Compound  Space group  Case  Theory  Remark  Result
In4NAs3  P3m1  at 3 GPa  TM  -  density of states within about 0.2 eV of the Fermi level 0.093 states/eV per atom
NiPd2Sn  P4/mmm, #123  -  r2SCAN meta-GGA  doubtful: the average over energy may be far from the value at the Fermi level itself, and can even change the other way  density of states within about 0.2 eV of the Fermi level 0.433 states/eV per atom
(100) TaZn8 surface  I4/mmm, #139  t_film = 4.1 Å  WC  -  density of states within about 0.2 eV of the Fermi level 0.608 states/eV per atom
IrNb2Pt5  I4/mmm, #139  [100] axis strained by -3%, remaining dimensions unchanged  r2SCAN meta-GGA  -  density of states within about 0.2 eV of the Fermi level 0.874 states/eV per atom; energy relative to the unstrained cell 22.08 meV/atom; uniaxial stress, positive in tension -16.09 GPa
Ag5GaZr  P4/mmm, #123  -  r2SCAN meta-GGA  -  density of states within about 0.2 eV of the Fermi level 0.729 states/eV per atom
Ca2FeO3  Immm, #71  with the lattice vectors of Sr2FeO3  DFT-LDA  -  density of states within about 0.2 eV of the Fermi level 0.570 states/eV per atom; spin polarisation near the Fermi level -81.93 %; largest spin moment on one atom 2.425 μB
AgPt  R-3m, #166  -  MS1  -  density of states within about 0.2 eV of the Fermi level 0.714 states/eV per atom; mean Fermi velocity 5.071 10⁵ m/s
Cu4TeSe5  I4/m  -  r2SCAN meta-GGA  -  density of states within about 0.2 eV of the Fermi level 0.515 states/eV per atom
CoGe2Ir  P21, #4  [001] axis strained by +1.6%, remaining dimensions unchanged  DFT (PBEsol)  -  density of states within about 0.2 eV of the Fermi level 0.391 states/eV per atom
AgNPdSr2  P4/mmm, #123  -  DFT-LDA  -  density of states within about 0.2 eV of the Fermi level 0.454 states/eV per atom
AlO6RuSr2  Fm-3m, #225  +1.5% isotropic strain within the (001) plane  DFT (PBEsol)  not the ground state  density of states within about 0.2 eV of the Fermi level 0.306 states/eV per atom; spin polarisation near the Fermi level 10.48 %; largest spin moment on one atom 1.349 μB; energy relative to the unstrained cell 4.960 meV/atom; mean in-plane stress, positive in tension 4.625 GPa
La2ZnGa  Pmm2  -  optB88-vdW  -  density of states within about 0.2 eV of the Fermi level 0.872 states/eV per atom; mean Fermi velocity 2.720 10⁵ m/s